Computed values

| Compound | Space group | Method | Result |
|---|---|---|---|
| RuIr2 | I4/mmm, tetragonal | r2SCAN | Ru-site V_zz -1.32 ×10²¹ V/m²; η of the EFG at Ru 0.00; unsigned quadrupole coupling constant (QCC) of Ru 14.7 MHz; highest pure quadrupole resonance frequency of ruthenium 4.40 MHz |
| GdC6N9 | Cmcm, orthorhombic | r2SCAN | Gd-site V_zz -15.6 ×10²¹ V/m²; η of the EFG at Gd 0.16; unsigned quadrupole coupling constant (QCC) of Gd 479 MHz; highest pure quadrupole resonance frequency of gadolinium 240 MHz |